Computed values

At the HSE06 level, trigonal U2PN2 (#164) shows a magnetic moment per formula unit of 3.0 μB.
According to HSE06, monoclinic Na2TiO3 (#15) has a magnetic moment per formula unit of 0.00 μB.
According to r²SCAN, hexagonal Zr3Ir3SiB2 (#189) has a magnetic moment per formula unit of 0.00 μB.
According to r²SCAN+D4, triclinic (C6H4O2)(Cl2) (#2) has a magnetic moment per formula unit of 0.00 μB.
According to HSE06, orthorhombic BaGd2NiO5 (#71) has a magnetic moment per formula unit of 0.00 μB.
According to r²SCAN, monoclinic Rb3TbS3 (#12) (remark: 4f moments left out) has a magnetic moment per formula unit of 0.00 μB.
According to r²SCAN+U, hexagonal BaFeO3 has a magnetic moment per formula unit of 0.00 μB.
At the PBEsol level, rhombohedral PtCo3GeS2 (#166) (remark: another spin order may be lower) shows a magnetic moment per formula unit of 2.61 μB.
According to PBE, UAsSe (P4/nmm) has a magnetic moment per formula unit of 2.44 μB.
At the r²SCAN level, monoclinic Cr8Mn4Si23 (#5) shows a magnetic moment per formula unit of 0.00 μB.
At the SCAN+rVV10 level, IrFe8 (I4/mmm) shows a magnetic moment per formula unit of 21.25 μB.
According to PBE+U, orthorhombic RbNa2NiO3 (#59) has a magnetic moment per formula unit of 0.00 μB.
At the rev-vdW-DF2 level, trigonal La2Nd4SiTe5 (#164) (remark: 4f moments left out) shows a magnetic moment per formula unit of 0.00 μB.
According to r²SCAN+rVV10, tetragonal ZrPtAu (#107) has a magnetic moment per formula unit of 0.00 μB.
According to HSE06, orthorhombic perovskite CaMnO3 (remark: not the ground state) has a magnetic moment per formula unit of 3.0 μB.
According to r²SCAN, monoclinic Rb2Ca2O3(O2)5 (#6) has a magnetic moment per formula unit of 0.00 μB.